{"compound": "HgY5Se4", "space_group": "I4/m", "method": "r²SCAN+rVV10", "distance between the nearest yttrium and selenium atoms [Å]": 2.89, "distance between the nearest yttrium and mercury atoms [Å]": 2.91}
{"compound": "KLaO2(0001) [R-3m]/Ca4P2O(110) [I4/mmm]", "method": "r²SCAN+rVV10 with HSE06 band edges", "valence band offset (film relative to the substrate) [eV]": -2.59, "conduction band offset (film relative to the substrate) [eV]": 0.507}
{"compound": "Mn2RuAuSb2", "space_group": "P-4m2", "method": "PBEsol+DMFT", "largest local d moment surviving at long times in the paramagnet [μB]": 3.772, "max. d-shell μ_inst [μB]": 3.887}
{"compound": "Ni2TmGe2", "space_group": "I4/mmm", "method": "DFT-r2SCAN", "C11 [GPa]": 215, "C12 [GPa]": 73.6, "C13 [GPa]": 107, "C33 [GPa]": 210, "C44 [GPa]": 54.9, "C66 [GPa]": 38.4}
{"compound": "CuAg3S2", "space_group": "P1", "method": "DFT-r2SCAN", "C11 [GPa]": 86.9, "C12 [GPa]": 43.5, "C13 [GPa]": 67.6, "C22 [GPa]": 37.0, "C23 [GPa]": 45.0, "C33 [GPa]": 87.8}
{"compound": "Ga2Sc2Y", "space_group": "P4/mbm", "method": "DFT-r2SCAN", "spectral width of the hyperbolic regime [eV]": 0.00, "average interband dielectric loss factor ε″ over the 800–2500 nm band": 42}
{"compound": "MnIrO4", "space_group": "P21", "method": "vdW-DF-cx", "net spin moment [Bohr magnetons per atom]": 0.4}
{"compound": "Rb3CrO6H6", "space_group": "R-3c", "method": "r²SCAN+U", "mean atoms-in-molecules (AIM) basin volume for Rb [Å³]": 25.4, "mean atoms-in-molecules (AIM) basin volume for Cr [Å³]": 7.9, "mean atoms-in-molecules (AIM) basin volume for O [Å³]": 16.5, "mean atoms-in-molecules (AIM) basin volume for H [Å³]": 3.3}
{"compound": "Cs2AlF5", "space_group": "P4/mmm", "method": "HSE06+BSE", "exciton binding energy (lowest direct state) [eV]": 1.525, "first bright exciton energy EX [eV]": 6.509, "n_BSE(589 nm)": 1.462}
{"compound": "amorphous GeO2-TiO2 (molar ratio 56:44)", "method": "r²SCAN+rVV10", "remark": "a learned potential made the glass", "constant-volume specific heat (harmonic approximation, 100 K) [J/g·K]": 0.231, "constant-volume specific heat (harmonic approximation, 150 K) [J/g·K]": 0.347, "constant-volume specific heat (harmonic approximation, 200 K) [J/g·K]": 0.438, "constant-volume specific heat (harmonic approximation, 250 K) [J/g·K]": 0.510, "constant-volume specific heat (harmonic approximation, 300 K) [J/g·K]": 0.566, "constant-volume specific heat (harmonic approximation, 400 K) [J/g·K]": 0.642}
{"compound": "BiBO3", "space_group": "P21/c", "system": "electrons", "method": "HSE06 + spin-orbit coupling", "Seebeck coefficient S at T = 900 K and doping concentration 1e+18 cm⁻³ [μV/K]": -817, "Seebeck coefficient S at T = 900 K and doping concentration 1e+19 cm⁻³ [μV/K]": -618, "Seebeck coefficient S at T = 900 K and doping concentration 1e+20 cm⁻³ [μV/K]": -420, "Seebeck coefficient S at T = 900 K and doping concentration 1e+21 cm⁻³ [μV/K]": -219}
{"compound": "SnSr2", "space_group": "Pnma", "system": "neutral V_Sn, at the Sn-rich extreme", "method": "DFT-r2SCAN", "defect formation energy [eV]": 3.1}